DFT results

* hexagonal Bi2CoLi6 (space group P-62m): DFT-PBEsol volume of the conventional unit cell 167.0 Å³, number of formula units Z 1, volume per atom 18.55 Å³
* rhombohedral ZnGaInO4 (space group R3m): PET-OMAD-S (machine-learned potential) unit-cell volume (hexagonal axes, 21 atoms) 245.7 Å³
* Ta2Au (space group P42/mnm): DFT-r2SCAN conventional cell volume (30 atoms) 525.9 Å³, volume per atom 17.53 Å³
* monoclinic ZrCl4 (space group P2/c): PET-OMat-S+D3(BJ) (machine-learned potential) unit cell volume (10 atoms) 276.5 Å³, volume per atom 27.65 Å³